Computed values

We ran DFT-PBEsol on titanium nitride (TiN) and found that its unit-cell volume is 74.30 Å³ and its number of atoms in the cell is 8.